* ZnHf2O5 [Cmc21]: r2SCAN cell volume (160 atoms) 1827 Å³